Q: What does r2SCAN meta-GGA give for Ba(AsF6)2 in No. 1 (remark: signs depend on the cell's orientation)?
A: The second-harmonic generation coefficient d22 is 0.40 pm/V, the second-harmonic generation coefficient d16 is -0.27 pm/V, the second-harmonic generation coefficient d14 is -0.15 pm/V, the second-harmonic generation coefficient d23 is -0.02 pm/V, the second-harmonic generation coefficient d33 is -0.02 pm/V and the second-harmonic generation coefficient d32 is -0.01 pm/V.

Task: estimate the r2SCAN meta-GGA result for MgZn2WN4 in No. 121 (remark: signs depend on the cell's orientation).
Answer: second-harmonic generation coefficient d14 -15.6 pm/V

Q: What does r2SCAN meta-GGA give for β-LiGaO2 (remark: signs depend on the cell's orientation)?
A: The second-harmonic generation coefficient d33 is 1.02 pm/V, the second-harmonic generation coefficient d32 is -0.33 pm/V and the second-harmonic generation coefficient d31 is 0.05 pm/V.

Task: estimate the r2SCAN meta-GGA result for Al11O15N in No. 1 (remark: signs depend on the cell's orientation).
Answer: second-harmonic generation coefficient d32 0.04 pm/V, second-harmonic generation coefficient d13 -0.02 pm/V, second-harmonic generation coefficient d14 0.01 pm/V and second-harmonic generation coefficient d11 -0.01 pm/V

Q: What does r2SCAN meta-GGA give for BiGaTeO6 in No. 149 (remark: signs depend on the cell's orientation)?
A: The second-harmonic generation coefficient d22 is -1.12 pm/V.

Task: estimate the r2SCAN meta-GGA result for Ta9NbO25 in I-4 (remark: signs depend on the cell's orientation).
Answer: second-harmonic generation coefficient d14 -1.23 pm/V and second-harmonic generation coefficient d31 -0.12 pm/V

Task: estimate the r2SCAN meta-GGA result for YCuSe2 in No. 156 (remark: signs depend on the cell's orientation).
Answer: second-harmonic generation coefficient d33 -52.3 pm/V, second-harmonic generation coefficient d22 17.5 pm/V and second-harmonic generation coefficient d31 3.54 pm/V

Q: What does r2SCAN meta-GGA give for Ba2HfTiO6 in No. 99 (remark: signs depend on the cell's orientation)?
A: The second-harmonic generation coefficient d31 is -4.48 pm/V and the second-harmonic generation coefficient d33 is -1.78 pm/V.

Q: What does r2SCAN meta-GGA give for Sr2YInS5 in Cmc21 (remark: signs depend on the cell's orientation)?
A: The second-harmonic generation coefficient d31 is -8.31 pm/V, the second-harmonic generation coefficient d33 is 3.60 pm/V and the second-harmonic generation coefficient d32 is 0.23 pm/V.

Q: What does r2SCAN meta-GGA give for ZnO in No. 156 (remark: signs depend on the cell's orientation)?
A: The second-harmonic generation coefficient d33 is 24.0 pm/V, the second-harmonic generation coefficient d31 is -10.8 pm/V and the second-harmonic generation coefficient d22 is -9.55 pm/V.

Task: estimate the r2SCAN meta-GGA result for ZnP2 in Pna21 (remark: signs depend on the cell's orientation).
Answer: second-harmonic generation coefficient d32 -35.4 pm/V, second-harmonic generation coefficient d33 -28.2 pm/V and second-harmonic generation coefficient d31 19.0 pm/V

Task: estimate the r2SCAN meta-GGA result for Bi2MgTiO6 in No. 1 (remark: signs depend on the cell's orientation).
Answer: second-harmonic generation coefficient d16 0.58 pm/V, second-harmonic generation coefficient d23 0.38 pm/V, second-harmonic generation coefficient d14 0.36 pm/V and second-harmonic generation coefficient d13 0.18 pm/V